| compound | space group | system | method | remark | result |
|---|---|---|---|---|---|
| BCoNSc | #129 | - | r2SCAN | - | principal EFG component Vzz at the Sc site -3.26 ×10²¹ V/m²; (Vxx − Vyy)/Vzz at the Sc site 0.00; Sc quadrupolar coupling constant CQ (absolute value) 17.3 MHz; highest Sc NQR frequency 3.71 MHz; principal EFG component Vzz at the Co site 4.16 ×10²¹ V/m²; (Vxx − Vyy)/Vzz at the Co site 0.00 |
| NiAs-type AlAs | P63/mmc | +2.4% biaxial strain in the (0001) plane, other dimensions held | PBEsol | - | average DOS within approximately ±0.2 eV of the Fermi level 0.200 states/eV per atom; Fermi-surface average of vF 6.960 10⁵ m/s; strain energy per atom 11.57 meV per atom; average in-plane stress (tensile positive) 4.263 GPa |
| NdAlSi2 | P-3m1 | +0.8% biaxial strain in the (0001) plane | HSE06 | - | magnetic moment 0.78 μB/atom |
| Ba3Cu | #63 | - | r2SCAN+rVV10 | - | (Vxx − Vyy)/Vzz at the Cu site 0.79 |
| C7H6ClNS | #2 | - | r2SCAN+rVV10 shifted to the HSE06 gap | - | index of refraction at 589 nm along a principal axis tilted 28° from a 1.64; index of refraction at 589 nm for light polarized 13° from the c-axis 2.16; refractive index at 589 nm in a direction 29° from the b axis 2.24 |
| ordered Sc0.25Al0.75N | #8 | interstitial H, in the growth regime where the defect forms most readily | r2SCAN with HSE06 band edges | - | E_form at the VBM (q = +1) -1.07 eV; E_form at the VBM (q = -1) 5.03 eV |
| Ge3Pt2W | #26 | - | r2SCAN | - | W 5d partial density of states at the Fermi level per eV per W atom 0.42; Pt 5d partial density of states at the Fermi level per eV per Pt atom 0.14; Ge 4s partial density of states at the Fermi level per eV per Ge atom 0.030; Ge 4p partial density of states at the Fermi level per eV per Ge atom 0.11 |
| NaPPdSe4 | #140 | - | r2SCAN+rVV10 | - | E above hull 15 meV per atom; cohesive energy (E_coh) 3.36 eV per atom; calculated density 4.35 g/cm³ |
| C4H6O4 | #14 | - | r2SCAN+rVV10 | - | electron effective mass me* at 6° to [10−1] 2.4 m_e; electron effective mass along b 6.2 m_e; electron effective mass along [101] 14 m_e |
| CuHfTi | #194 | (11-20)-oriented surface | r2SCAN | - | surface energy σ 1.81 J/m^2 |
| Fe3MgMn3P4 | #187 | - | r2SCAN | - | cell volume per atom 12.2 Å3/atom |
| AuIr2Mg4 | #139 | - | r2SCAN | - | per-atom electron population of the occupied Ir(5d) states 8.7; centre of gravity of the occupied Ir 5d states with respect to the Fermi energy -2.15 eV; per-atom electron population of the occupied Au(5d) states 9.8; centre of gravity of the occupied Au 5d states with respect to the Fermi energy -5.60 eV |
| Pd2PtSr2 | #71 | - | r2SCAN | - | N(EF) with SOC 0.29 per eV per atom |
| O6SnSrTe | #149 | Sn-site Sb, in the growth regime where the defect forms most readily | r2SCAN with HSE06 band edges | further charges may be stable | E_form at the VBM (q = +1) -2.95 eV; E_form at the VBM (q = -1) 5.67 eV |
| AgGa2Sc6 | #136 | - | r2SCAN | - | cell volume per atom 21.1 Å3/atom |
| AgHfNTi2 | #123 | - | r2SCAN | - | density of states at the Fermi level 0.42 per eV per atom |
| Ba2BiInS5 | Cmc21 | interstitial H, in the growth that favours it most | r2SCAN+rVV10 with HSE06 band edges | - | defect formation energy at mid-gap 1.24 eV |
| Cu2PSe3 | #44 | - | r2SCAN | - | λ_dip (reflectance) 480 nm; dip reflectivity R_dip 30 % |
| ZnInGaSe4 | I-4 | (110) surface, ending in half a plane of InSe2 over Se, from the bulk band edges | r2SCAN+rVV10 | - | surface ionization potential (IP) 6.31 eV |
| Cl2K | #139 | - | r2SCAN | without LO-TO splitting | ω_max(Γ) 379 1/cm |
| KCu3Te2 | C2/m | (001) surface | r2SCAN+rVV10 | - | surface ionization potential (IP) 1.85 eV |
| As4BeGe2Mg | #82 | - | SOGGA11 | - | direction-averaged hole mass mh (harmonic mean) 0.179 m_e |
| AgSn3Sr | #107 | - | r2SCAN | - | unscreened Drude plasma energy 4.94 eV; smallest principal Drude plasma energy ħω_p 2.13 eV; lowest plasmon energy 11.70 eV; total solar absorptance of an opaque surface 39 %; daylight transmittance of a 10 nm film 19 %; hyperbolic bandwidth 0.00 eV |
| AgBS2 | #12 | - | PET-MAD-S 1.6 (machine-learned potential) | - | frequency of the lowest Γ-point optical mode (negative values denote imaginary frequencies) 67.22 1/cm |
| Br3ITh | #12 | - | r2SCAN+rVV10 | - | me* at 9° from c 1.6 m_e; electron effective mass along b 6.6 m_e; me* (9° from a*) 7.2 m_e |
| wurtzite GaN | #186 | Ga-site Li complexed with Ga-site B | HSE06 | the host may rearrange around B_Ga–Li_Ga(+1) | (0/+) thermodynamic transition level above the valence band edge 0.51 eV; (0/+) thermodynamic transition level below the conduction band edge 2.69 eV |
| Ca4CdF10 | R-3m | - | r2SCAN with spin–orbit coupling | - | VB spin splitting 0.00 meV; linear-in-k valence-band spin-splitting parameter 0.00 eV Å; conduction-electron spin splitting 0.00 meV; spin-splitting parameter α of the conduction band 0.00 eV Å |
| Al2Au4Zn | #55 | - | r2SCAN | - | density of states at the Fermi level 0.24 per eV per atom |
| Au3NbSe2Te2 | #35 | - | evGW0@r2SCAN | - | calculated lowest direct bandgap 1.871 eV |
| AsBa4BiO | #107 | - | r2SCAN+rVV10 and r2SCAN | - | maximum TSM electromechanical coupling k² 0.4 %; largest thin-film piezoelectric coefficient e31,f 0.14 C/m²; maximum energy harvesting figure of merit 0.14 GPa |
| Br8K3Tl5 | #166 | - | r2SCAN+rVV10 | - | avg. on-site spring constant k of K 32 N/m; avg. on-site spring constant k of Tl 25 N/m; avg. on-site spring constant k of Br 28 N/m |
| Ga2LaNiPd | #129 | - | r2SCAN | - | La 5d partial density of states at the Fermi level per eV per La atom 0.82; La 4f partial density of states at the Fermi level per eV per La atom 0.088; Ni 3d partial density of states at the Fermi level per eV per Ni atom 0.59; Pd 4d partial density of states at the Fermi level per eV per Pd atom 0.19; Ga 4s partial density of states at the Fermi level per eV per Ga atom 0.051; Ga 4p partial density of states at the Fermi level per eV per Ga atom 0.58 |